First-principles data

Formula; Symmetry; Case; Method; Tensile surface stress averaged over directions [N/m]
orthorhombic CSi2V4(100) slab; Pbam; outermost layer V, subsurface V and Si; r²SCAN; 1.3